orthorhombic Ga5Zr3 in Cmcm | r2SCAN | electron–phonon coupling constant λ 0.32 | Σλ_ν/λ for the three lowest phonon branches (ν = 1–3) 18 % | superconducting critical temperature T_c 0.00 K | superconducting critical temperature T_c (anisotropic calculation) 0.00 K | electronic heat capacity coefficient renormalised by electron-phonon coupling 8.5 mJ/(K² mol of formula units) | Fermi-level density of states g(E_F) summed over spin 0.34 per eV per atom
beta-potassium silanide | r2SCAN | Raman shift Δν̃ of the most intense peak 137 1/cm | percent area of the most intense Raman band 15 | Raman efficiency (strongest line) 970 ×10⁻⁹ per cm per sr | total Raman efficiency S_tot 6500 ×10⁻⁹ per cm per sr | mean optical dielectric constant 3.63
amorphous As27Te49Se24 | r2SCAN+rVV10 (remark: a learned potential made the glass) | mass density ρ_m 5.174 g/cc | E 17.179 GPa | CN_avg 2.360 | average bond length 2.619 Å | formation energy per atom 0.070 eV/atom
monoclinic Hf2N6Sc3Ti in C2/m | r2SCAN | σ_abs/V for a small spherical nanoparticle in water at λ = 400–700 nm 37 μm²/μm³ | σ_abs/V for a small spherical nanoparticle in water at λ = 700–1350 nm 6.7 μm²/μm³